Simulation summary

Within r²SCAN, BaRhSn (P21/c) is found to have an interband ε2 (3 eV) of 8.9 and an interband ε2 (5 eV) of 5.1.
wurtzite AlN (P63mc) was studied in HSEsol, where its formation energy equals -1.60 eV per atom. When it is measured, the formation enthalpy is -76.47 kcal/mol (single crystal, 298.15 K, direct nitridation calorimetry).
3R-niobium diselenide was studied in MN15-L, where its density of states within about 0.4 eV of the Fermi level equals 0.720 states/eV per atom.
Within r²SCAN, the (110) surface of MnCu7 (Fm-3m) (ending in half a plane of Cu over MnCu3) is found to have a work function of 4.42 eV.